Calculated properties

With DFT (LDA), we obtain for rhombohedral HfWMoC<sub>2</sub> in R3m (constrained to the TiWMoC<sub>2</sub> lattice) a DOS within ~0.2 eV of E<sub>F</sub> of 0.633 states/eV per atom.